At the r2SCAN shifted to the HSE06 gap level, the cesium lithium gadolinium oxide CsLiGd₂O₄ (Cmcm) shows a direct optical absorption onset E_onset at 1 μm⁻¹ of 5.29 eV, a calculated E_onset − E_g of 0.38 eV, a direct optical absorption onset E_onset at 10 μm⁻¹ of 5.56 eV, an α_dir(589 nm) of 0.00 per μm and a maximum theoretical PV efficiency for a 0.5-micrometer-thick absorber (direct absorption only) of 0.0 %.